DFT results

DFT (r2SCAN) run on orthorhombic ScAgAl2 intermetallic in Pnma finished: volume = 18 Å³ per atom